DFT results

TiTa$_7$ (space group No. 123) (cell parameters taken from TiW$_7$) was studied in PBEsol+DMFT, where its Sommerfeld coefficient equals 27.792 mJ/(mol K²).

Within PBEsol+DMFT, HfFeSb (space group No. 186) is found to have a Sommerfeld coefficient of 13.812 mJ/(mol K²).

Sc3RuAg2 (space group P4/mmm) was studied in PBEsol+DMFT, where its Sommerfeld coefficient equals 10.770 mJ/(mol K²).

A slab model of the (001) surface of MoRu$_6$ (roughly 12 Å in thickness, a {210} face of the cubic parent, outermost ruthenium substituted with cobalt) was studied in PBEsol+DMFT, where its Sommerfeld coefficient equals 37.240 mJ/(mol K²).

The (110) surface of Ni2AgSi (space group P4/mmm) (3.9 Å film) was studied in PBEsol+DMFT, where its Sommerfeld coefficient equals 6.512 mJ/(mol K²).

Within PBEsol+DMFT, Hf$_3$MoSe$_5$Te$_3$ (space group No. 156) is found to have a Sommerfeld coefficient of 6.55 mJ/(mol K²).

Within PBEsol+DMFT, TiAlGe (space group No. 189) is found to have a Sommerfeld coefficient of 9.429 mJ/(mol K²).

Sc$_3$CoPt$_2$ (space group No. 123) (4 GPa) was studied in PBEsol+DMFT, where its Sommerfeld coefficient equals 14.274 mJ/(mol K²).

Within PBEsol+DMFT, the Zr$_2$PtNi$_2$ (100) surface (space group No. 127) (3.4 Å thick film) is found to have a Sommerfeld coefficient of 14.000 mJ/(mol K²).

ZrTiSb$_2$O (space group No. 12) was studied in PBEsol+DMFT, where its Sommerfeld coefficient equals 7.545 mJ/(mol K²).

Within PBEsol+DMFT, NbPt2 (space group Immm) is found to have a Sommerfeld coefficient of 3.882 mJ/(mol K²).

Within PBEsol+DMFT, Ta3Nb2Al6 (space group Cmmm) is found to have a Sommerfeld coefficient of 11.09 mJ/(mol K²).

Within PBEsol+DMFT, NbRuMo$_4$ (space group No. 65) is found to have a Sommerfeld coefficient of 13.404 mJ/(mol K²).

YFeB (space group No. 129) ((001) in-plane biaxial strain of +2%) was studied in PBEsol+DMFT, where its Sommerfeld coefficient equals 10.074 mJ/(mol K²).

CoCuSn (space group No. 107) (8 GPa) was studied in PBEsol+DMFT, where its Sommerfeld coefficient equals 18.372 mJ/(mol K²).

HfFe$_4$Ag (space group No. 216) was studied in PBEsol+DMFT, where its Sommerfeld coefficient equals 170.94 mJ/(mol K²).

Within PBEsol+DMFT, Ir$_2$PtNi (space group No. 119) is found to have a Sommerfeld coefficient of 14.676 mJ/(mol K²).

The (100) surface of Y5NiSe4 (space group I4/m) (8.9 Å film) was studied in PBEsol+DMFT, where its Sommerfeld coefficient equals 25.49 mJ/(mol K²).

Within PBEsol+DMFT, Zr2FeRh (space group Cmmm) is found to have a Sommerfeld coefficient of 19.156 mJ/(mol K²).

VS (space group Pnma) (-2.4% biaxial strain in the (010) plane, other dimensions held) was studied in PBEsol+DMFT, where its Sommerfeld coefficient equals 6.214 mJ/(mol K²).

Ni$_8$Zn (space group No. 139) ([110] axis strained uniaxially by +2%) was studied in PBEsol+DMFT, where its Sommerfeld coefficient equals 113.49 mJ/(mol K²).

RhCoHgGa (space group No. 216) was studied in PBEsol+DMFT, where its Sommerfeld coefficient equals 10.228 mJ/(mol K²).

cubic perovskite BaMoO3 (space group Pm-3m) (+1.2% biaxial strain in the (001) plane) was studied in PBEsol+DMFT, where its Sommerfeld coefficient equals 8.830 mJ/(mol K²).

TaNb2Pt3 (space group P4/mmm) was studied in PBEsol+DMFT, where its Sommerfeld coefficient equals 8.196 mJ/(mol K²).